{"compound": "ThB2O5", "space_group": "C2/c", "method": "r2SCAN", "rms atomic displacement of thorium per Cartesian direction at 0 K [Å]": 0.028, "rms atomic displacement of boron per Cartesian direction at 0 K [Å]": 0.055, "rms atomic displacement of oxygen per Cartesian direction at 0 K [Å]": 0.065}
{"compound": "K2CdAu4S4", "space_group": "Ibam", "method": "r2SCAN", "rms atomic displacement of potassium per Cartesian direction at 0 K [Å]": 0.069, "rms atomic displacement of cadmium per Cartesian direction at 0 K [Å]": 0.049, "rms atomic displacement of gold per Cartesian direction at 0 K [Å]": 0.044, "rms atomic displacement of sulfur per Cartesian direction at 0 K [Å]": 0.056}
{"compound": "Y3VO6", "space_group": "Cmc21", "method": "r²SCAN+U", "rms atomic displacement of yttrium per Cartesian direction at 0 K [Å]": 0.035, "rms atomic displacement of vanadium per Cartesian direction at 0 K [Å]": 0.039, "rms atomic displacement of oxygen per Cartesian direction at 0 K [Å]": 0.056}
{"compound": "La2P4O13", "space_group": "C2/c", "method": "r2SCAN", "rms atomic displacement of lanthanum per Cartesian direction at 0 K [Å]": 0.033, "rms atomic displacement of phosphorus per Cartesian direction at 0 K [Å]": 0.042, "rms atomic displacement of oxygen per Cartesian direction at 0 K [Å]": 0.062}
{"compound": "MgCd3S4", "space_group": "P-43m", "method": "r²SCAN+rVV10", "rms atomic displacement of magnesium per Cartesian direction at 0 K [Å]": 0.060, "rms atomic displacement of cadmium per Cartesian direction at 0 K [Å]": 0.047, "rms atomic displacement of sulfur per Cartesian direction at 0 K [Å]": 0.054}
{"compound": "Ag2HgSiS4", "space_group": "Pmn21", "method": "r2SCAN", "rms atomic displacement of silver per Cartesian direction at 0 K [Å]": 0.057, "rms atomic displacement of mercury per Cartesian direction at 0 K [Å]": 0.049, "rms atomic displacement of silicon per Cartesian direction at 0 K [Å]": 0.049, "rms atomic displacement of sulfur per Cartesian direction at 0 K [Å]": 0.054}
{"compound": "Ti6C5", "space_group": "C2/m", "method": "r2SCAN", "rms atomic displacement of titanium per Cartesian direction at 0 K [Å]": 0.036, "rms atomic displacement of carbon per Cartesian direction at 0 K [Å]": 0.050}
{"compound": "LiInW2O8", "space_group": "C2/c", "method": "r2SCAN", "rms atomic displacement of lithium per Cartesian direction at 0 K [Å]": 0.097, "rms atomic displacement of indium per Cartesian direction at 0 K [Å]": 0.034, "rms atomic displacement of tungsten per Cartesian direction at 0 K [Å]": 0.028, "rms atomic displacement of oxygen per Cartesian direction at 0 K [Å]": 0.055}